Calculated properties

| Compound | Space group | System | Theory | Remark | Result |
|---|---|---|---|---|---|
| Pb2TiO6 | Pbcn, orthorhombic | - | r2SCAN+rVV10 | no self-trapped carrier was found | self-trapping energy E_ST for electrons 0.00 eV |
| ZnAl2S4 | Fd-3m | (111) surface, ending in half a plane of Al over S, from the bulk band edges | DFT-HSE06 | - | surface EA 4.47 eV |
| 2H-tungsten disulfide | - | Na-on-W substitution, in the growth that favours it most | r2SCAN+rVV10 with HSE06 band edges | further charges may be stable | defect formation energy E^f for a mid-gap Fermi level 3.92 eV |
| InSnVF6 | P1, triclinic | - | r2SCAN+U+rVV10 | - | F_vib including zero-point energy at 50 K 42 meV/atom; F_vib including zero-point energy at 100 K 37 meV/atom; F_vib including zero-point energy at 200 K 19 meV/atom; F_vib including zero-point energy at 298 K -8 meV/atom; F_vib including zero-point energy at 600 K -134 meV/atom; F_vib including zero-point energy at 1000 K -358 meV/atom |
| TiMoInC | P-6m2, hexagonal | - | DFT-HSE06 | - | calculated electronic band gap 0.00 eV |
| CsGaH4 | Pnma | - | DFT-r2SCAN | - | mean atomic volume 19.3 Å3/atom |
| K4AgCl5 | R-3m, rhombohedral | - | PBEsol+D3 | - | m_e* 0.58 m0 |
| V5Cr6Mn | Cmmm | - | DFT-r2SCAN | - | total magnetic moment per atom 0.22 Bohr magnetons per atom |
| monoclinic Cu2SiS3 | Cc | +3% biaxial strain in the (001) plane | DFT-r2SCAN | - | mean atomic volume 18.1 Å3/atom |
| Ta2V2Cr7WMo4 | I-42m, tetragonal | - | SCAN | - | density of states within about 0.4 eV of the Fermi energy 0.596 states/eV per atom |
| V6CoNi | Pm-3 | - | DFT-r2SCAN | - | number of electrons in occupied 3d states per V atom 4.0; centroid of the occupied V 3d PDOS (E_F = 0) -1.97 eV; number of electrons in occupied 3d states per Co atom 7.8; centroid of the occupied Co 3d PDOS (E_F = 0) -2.37 eV; number of electrons in occupied 3d states per Ni atom 8.7; centroid of the occupied Ni 3d PDOS (E_F = 0) -2.85 eV |
| Sb2O3 | Pccn | O vacancy, site 4c at 0.25 0.25 0.02 | r2SCAN with HSE06 band edges | further charges may be stable | transition level ε(2+/0) measured from the VBM 2.03 eV; transition level ε(2+/0) measured down from the CBM 1.16 eV |
| HoIrGe | Pnma, orthorhombic | - | DFT-r2SCAN | - | B_0 150 GPa |
| Ga4GeSb2Te | I-42m, tetragonal | temperature: 300 | DFT-PBEsol | without scattering by electrons | lattice thermal conductivity along the most conductive direction at 300 K from the Boltzmann transport equation with PBEsol 12.07 W/mK; orientation-averaged κ_ph at 300 K with all elements monoisotopic, from PBEsol Boltzmann transport 12.02 W/mK; a-axis lattice thermal conductivity at 300 K (BTE, PBEsol) 12.07 W/mK; lattice thermal conductivity along the b axis at 300 K from the Boltzmann transport equation with PBEsol 12.07 W/mK; lattice thermal conductivity κ_l parallel to c at T = 300 K from Boltzmann transport calculations with the PBEsol functional 11.33 W/mK |
| LiTl3Cr2Cl9 | P-3m1, trigonal | - | r2SCAN+U | - | Cr–Cl nearest-neighbor distance 2.38 angstrom; Li–Cl nearest-neighbor distance 2.54 angstrom; Tl–Cl nearest-neighbor distance 3.39 angstrom |
| RbCuVTe3 | P21/m, monoclinic | - | r2SCAN+rVV10 | - | average Bader volume of Rb 29.0 Å^3; average Bader volume of Cu 14.4 Å^3; average Bader volume of V 11.8 Å^3; average Bader volume of Te 39.2 Å^3 |